formula, symmetry, method, result
Ti2CSe2, I4/mmm, r²SCAN+rVV10, unit cell volume 194.4 Å³; number of atoms in the cell 10
Be2Sn2P2BiSb, P1, GGA-PBEsol, unit cell volume 189.4 Å³; number of formula units Z 1; volume per atom 23.67 Å³